Simulation summary

BaSrPdZn (R3m) | r2SCAN+rVV10 | electric field gradient (EFG) Vzz at barium nuclei -5.26 ×10²¹ V/m² | asymmetry parameter of the electric field gradient at Ba 0.00 | Ba quadrupolar coupling constant CQ (absolute value) 30.0 MHz | highest nuclear quadrupole resonance frequency of barium 15.0 MHz | electric field gradient (EFG) Vzz at strontium nuclei -0.10 ×10²¹ V/m² | asymmetry parameter of the electric field gradient at Sr 0.00